Computed values

## Na3PO4 in I-42m
r2SCAN results
unit cell volume (Z = 2): 215.8 Å³